Calculated properties

* Sr2NiCuP2 in Amm2: GAM unit cell volume 248.0 Å³, number of formula units Z 2, volume per atom 20.67 Å³
* CoCu7 in P-6m2: r²SCAN cell volume (Z = 1) 99.81 Å³
* tripotassium hydrogen diselenate in C2/m: HSE unit cell volume (28 atoms) 456.9 Å³
* zirconium thallium carbide in P63/mmc: DFT-LDA unit cell volume 141.2 Å³, number of formula units Z 2
* Fe4GeO8 in R3m: r2SCAN+U conventional cell volume (hexagonal axes, 39 atoms) 747.2 Å³
* HfSnSe4 in P2/m: DFT-LDA volume of the conventional unit cell 145.6 Å³, number of formula units Z 1
* B-type samarium oxide: GGA-PBE volume of the conventional unit cell 457.8 Å³, number of atoms in the cell 30
* LaGdAu in Amm2: r²SCAN unit-cell volume 527.6 Å³, number of formula units Z 6